DFT results

- Lu4(Te4O10)(SO4)4 (space group P-1): DFT (r2SCAN) cell volume (Z = 1) 552.9 Å³
- C4 I1 Sc4 Ta1 (space group P63/mmc): DFT (r2SCAN) cell volume (Z = 2) 292.0 Å³